[bond-order (force field)] ordered CdTe₀.₅Se₀.₅ [No. 115]: unit cell volume = 122.5 Å³, number of atoms in the cell = 4